Computed values

According to DFT (r2SCAN), EuMnSbF (P4/nmm) (at 300 K) has a 50% quantile of the κL-weighted phonon frequency distribution for a 100 nm grain size of 60 cm-1 and a 90% quantile of the κL-weighted phonon frequency distribution for a 100 nm grain size of 159 cm-1. According to optPBE-vdW, MoZnAl2 (I-4m2) has an electronic density of states near the Fermi level (within about 0.2 eV) of 0.143 states/eV per atom. At the optB88-vdW level, PtIr2Si2 (P-3m1) shows a volume of 15.2 A^3/atom. At the DFT (r2SCAN) level, Sc5Zn2Ga5 (Immm) shows an unscreened free-carrier plasma energy ħω_p of 2.26 eV, a lowest unscreened intraband plasma energy over electric-field directions of 2.16 eV, a lowest-energy plasmon of 14.24 eV, a solar absorptance αs (opaque) of 44 %, a visible light transmittance of a 10 nm film of 22 % and an energy width ΔE of the hyperbolic window of 0.00 eV. At the DFT (r2SCAN) level, Ca3YAl8 (P3m1) shows an average Bader volume per Ca atom of 14.4 Å³, an average Bader volume per Y atom of 17.9 Å³ and an average Bader volume per Al atom of 23.8 Å³. At the DFT (r2SCAN) level, VMnRu (P3m1) shows a saturation magnetisation μ_0M_s of 0.45 T and a spin polarization at the Fermi level of -48 %. According to r2SCAN+rVV10, cubic SrO(100)/cubic SrSe(100) has an interface separation energy of 0.467 J m-2, a minimum atom–atom distance between film and substrate of 2.51 Å and a dipole-induced potential shift at the interface of -0.794 eV. At the DFT (r2SCAN) level, Sc5Bi2Sb2 (Cmce) shows an absolute value of the spin moment μS at the Sc site (SOC included) of 0.37 μB and a total spin moment M_spin with spin–orbit coupling (SOC) of 2.83 μB per formula unit. According to DFT (r2SCAN), NbO(AsO4) (Pnma) has a total magnetic moment per atom of 0.00 μB per atom. According to DFT (PBEsol), Al3HfRh8 (P3m1) has a volume of 15.1 A^3/atom. At the DFT (PBEsol) level, Ir5Al6 (Immm) shows a Debye characteristic temperature from elastic data of 417.0 K. According to DFT (r2SCAN), Dy3Ni6Ga2 (Im-3m) has an electric field gradient Vzz at Ni of -2.99 ×10²¹ V/m², a Ni quadrupolar asymmetry parameter ηQ of 0.04, a magnitude of the Ni quadrupole coupling constant of 11.7 MHz, a maximum nickel nuclear quadrupole resonance (NQR) frequency of 5.86 MHz, an electric field gradient Vzz at Ga of 4.68 ×10²¹ V/m² and a Ga quadrupolar asymmetry parameter ηQ of 0.00. At the vdW-DF level, Nb2TiSnS8 (P-1) (remark: doubtful: the cell and its end members may not have kept one structure) shows an E_mix (ref. NbSnS4 and NbTiS4, both C2/m) of 25.26 meV per atom. According to DFT (r2SCAN), CaMg9Au3 (C2/m) has an ε2^inter(3 eV) of 6.0 and an ε2^inter(5 eV) of 2.6. According to OFR2, SrCdZn2In (Imm2) has a computed band-gap energy of 0.00 eV. According to SOGGA, CaYAg2Sn2 (P-3m1) has a volume of 23.3 A^3/atom. According to HISS, CuIn2SbSe2 (I-4m2) has a volume of 27.6 A^3/atom. At the r2SCAN+rVV10 with HSE06 band edges level, a N substitutional on S (N_S) in hafnium disulphide (P63/mmc) (remark: further charges may be stable) shows a (0/-) CTL above the VBM of 0.11 eV and a (0/-) CTL below the CBM of 1.77 eV. According to DFT (r2SCAN), Eu2BrClF2 (P4mm) has an rms vibrational amplitude of europium in the c direction at 298 K of 0.111 Å, a u_rms,⊥c(Eu, 298 K) of 0.092 Å, an rms vibrational amplitude of bromine in the c direction at 298 K of 0.106 Å, a u_rms,⊥c(Br, 298 K) of 0.108 Å, an rms vibrational amplitude of chlorine in the c direction at 298 K of 0.128 Å and a u_rms,⊥c(Cl, 298 K) of 0.114 Å. According to DFT (r2SCAN), Al2B4As3Sb3 (P3m1) (on the lattice of Ga2B4As3Sb3) has a lowest zone-center optical phonon frequency (negative if imaginary) of 52.91 cm-1. According to HSEsol, Si7P8 (C2/m) has a total magnetic moment per atom of 0.00 μB per atom. According to r2SCAN+rVV10 shifted to the HSE06 gap, LaAc2P3 (Immm) has a computed absorption threshold measured from the band-gap energy of 0.22 eV, a lowest photon energy with direct absorption coefficient α_dir ≥ 10 μm⁻¹ of 0.88 eV, an absorption coefficient at 589 nm from direct transitions of 23 per μm and a η_max of an ideal 0.5 μm thick solar cell (direct transitions only) of 9.1 %. At the MS0 level, F substituting for O (5-fold site) in RbLiCrO4 (P31c) (12.5% F) shows a total spin moment per cell of 1 μB and a largest single-site spin moment (m_max) of 0.966 μB. According to PET-OMat-S (machine-learned potential), Magnéli phase Ti9O17 (+1% biaxial strain in the (010) plane) has a strain-induced change in total energy of 2.166 meV per atom and a mean in-plane normal stress in the tension-positive convention of 3.152 GPa. At the DFT (r2SCAN) level, RbNaO (R-3m) (remark: doubtful: two programs disagree under PBEsol) shows a lattice thermal conductivity κL along c at room temperature of 0.405 W/mK. According to r2SCAN, with independent particles, G-phase Hf6Co16Si7 has an imaginary part of the film's refractive index at 365 nm of 2.88 and an optical constant n of the film at a wavelength of 365 nm of 2.37. According to LDA+SOC, Fr2KH3 (I4/mmm) has a lowest zone-center optical phonon frequency (negative if imaginary) of 28.73 cm-1. At the r2SCAN+U level, MnTiO(PO4) (C2/c) shows a maximum altermagnetic spin splitting of 0.04 eV, an average altermagnetic spin splitting of 0.011 eV and an energy by which the lowest altermagnetic ordering is favored over its best non-AM competitor of 1.5 meV per magnetic atom. According to r2SCAN+U, Mg3VO4 (P2/c) has a heat of formation of -2.81 eV/atom. At the DFT (r2SCAN) level, Zr2CoGe2 (C2/m) (at 10 GPa) shows a volume of 15.8 A^3/atom. According to DFT (r2SCAN), Ba2LaAu (P4mm) has a La quadrupolar asymmetry parameter ηQ of 0.00. At the hybrid DFT (HSE06) level, SrMg5P4 (P-3m1) shows a computed smallest direct band-gap energy Eg,dir of 2.64 eV, a computed fundamental gap including spin–orbit effects of 1.88 eV, a ρ of 2.61 g cm⁻³ and a decomposition energy (negative if stable) of 22 meV per atom.